{"compound": "YAg₂SbS₄", "space_group": "P2/m", "system": "mobile holes (h⁺)", "method": "r2SCAN+SOC", "remark": "The undoped crystal's own electrons and holes change the coefficient by 10 μV/K or more up to 10¹⁸ per cm³ at 600 K and up to 10¹⁹ at 900 K, and the second set's often at heavier doping and lower temperature too. Those values hang on the gap, and on giving electrons and holes the same relaxation time. r2SCAN usually makes a gap too narrow. HSE06 gives these bands a gap of 0.79 eV", "Seebeck coefficient at 600 K (doping 1e+18 per cm³) [μV/K]": 471, "Seebeck coefficient at 600 K (doping 1e+19 per cm³) [μV/K]": 357, "Seebeck coefficient at 600 K (doping 1e+20 per cm³) [μV/K]": 208, "Seebeck coefficient at 600 K (doping 1e+21 per cm³) [μV/K]": 82}